First-principles data

r²SCAN run on CaHgGe [P6_3mc, hexagonal] finished: nearest-neighbour bond length d(Hg–Ge) = 2.73 Å, nearest-neighbour bond length d(Ca–Ge) = 3.05 Å
r2SCAN+rVV10 run on RbAuNpSe3 [Cmcm, orthorhombic] finished: E_hull = 0.0 meV/atom, cohesion energy = 4.23 eV per atom, calculated density = 7.52 g/cm3, spin-orbit-corrected formation energy per atom = -1.270 eV per atom
r2SCAN+rVV10 run on 1L-tungsten disulfide/1L-W0.5Mo0.5Se2 finished: interlayer binding energy per unit area = 17.6 meV Å⁻², interfacial distance = 3.49 Å, interlayer dipole step = 0.0193 eV
r²SCAN run on FeCo2Al4 [I4/mmm, tetragonal] finished: orbital-resolved DOS at EF for Fe 3d (eV⁻¹ per Fe atom) = 0.24, orbital-resolved DOS at EF for Co 3d (eV⁻¹ per Co atom) = 0.35, orbital-resolved DOS at EF for Al 3p (eV⁻¹ per Al atom) = 0.10